{"formula": "hexagonal TaCo6Ge6", "sg": "#191", "xc": "PBE", "unit cell volume [Å³]": 169.2, "number of formula units Z": 1}
{"formula": "orthorhombic BeB2CN4", "sg": "#59", "xc": "HSE06", "unit cell volume [Å³]": 173.9, "number of atoms in the cell": 16}